Computed values

When Si2 V1 W1 in Pm is calculated with r²SCAN, the unit cell volume (Z = 7) is 376.6 Å³.
When MgNi4Pt in F-43m is calculated with r²SCAN, the cell volume is 295.4 Å³ and the number of formula units Z is 4.
When Zr2CAl MAX phase in P63/mmc is calculated with SevenNet-0 (machine-learned potential), the unit cell volume is 140.7 Å³ and the number of formula units Z is 2.
We ran WC on 3R-CuGaO₂ and found that its cell volume (hexagonal axes) is 131.9 Å³, its number of formula units Z is 3 and its volume per atom is 10.99 Å³.
We ran r²SCANh on I2 Mo1 in Cmce and found that its volume of the unit cell is 2723 Å³ and its number of atoms in the cell is 72.
When LaNiRhAsP in P4/nmm is calculated with r²SCAN, the volume of the unit cell is 168.1 Å³ and the number of atoms in the cell is 10.
When Ni3 Zr1 in Pm3̄m is calculated with AM05, the volume of the conventional unit cell is 50.38 Å³ and the number of formula units Z is 1.
When CdHfN2 in I41/amd is calculated with r²SCAN+rVV10, the volume of the unit cell is 201.5 Å³ and the number of formula units Z is 4.
We ran r²SCAN on Co3 Nb2 Si1 in P6₃/mmc and found that its unit cell volume (12 atoms) is 150.8 Å³.
We ran GGA-PBE on Ba4 Nb1 S8 Sb1 in C2/m and found that its cell volume (Z = 2) is 787.7 Å³.
When Bi2 Ge1 Te4 in R3m is calculated with rVV10, the unit cell volume (hexagonal axes) is 729.8 Å³, the number of atoms in the cell is 21 and the volume per atom is 34.75 Å³.
When Ba2 Mo1 O6 Zn1 in Fm3̄m is calculated with GGA-PBE, the volume of the unit cell is 550.0 Å³, the number of formula units Z is 4 and the volume per atom is 13.75 Å³.
We ran r²SCAN+D4 on Br2 Nb1 Se2 in C2/m and found that its cell volume (20 atoms) is 524.6 Å³.
We ran B3LYP on ScGa3Al8P12 in P1 and found that its conventional cell volume is 516.2 Å³ and its number of atoms in the cell is 24.
We ran SevenNet-0 (machine-learned potential) on Co1 Ru1 Si2 Zr1 in I4̄m2 and found that its cell volume is 146.9 Å³ and its number of atoms in the cell is 10.
We ran r²SCAN on Ag2 Nb2 S1 Se5 in Amm2 and found that its unit cell volume is 414.6 Å³ and its number of formula units Z is 2.
When H1 O2 Rh1 in Pmn2₁ is calculated with r²SCAN+D4, the unit cell volume (Z = 4) is 130.4 Å³.
When Fe1 Ru1 Si2 in Fm3̄m is calculated with r²SCAN, the conventional cell volume is 182.2 Å³ and the number of atoms in the cell is 16.
When WIrPt2 in I-4m2 is calculated with r²SCAN, the volume of the conventional unit cell is 119.6 Å³ and the number of atoms in the cell is 8.
When I2 K2 Na1 O1 Rb1 in I4mm is calculated with r²SCAN+D3(BJ), the conventional cell volume is 464.7 Å³ and the number of atoms in the cell is 14.
When Al2 In3 N2 P3 in R3m is calculated with GGA-PBEsol, the cell volume V (hexagonal axes, Z = 3) is 574.0 Å³ and the volume per atom is 19.13 Å³.
When tetragonal CsSrCl₃ is calculated with MS1, the unit-cell volume (10 atoms) is 366.9 Å³.
We ran DFT-LDA on VFeSb in F-43m and found that its unit cell volume is 183.9 Å³, its number of formula units Z is 4 and its volume per atom is 15.32 Å³.
When LiTlSe in P63/mmc is calculated with r²SCAN+rVV10, the unit cell volume is 147.1 Å³ and the number of formula units Z is 2.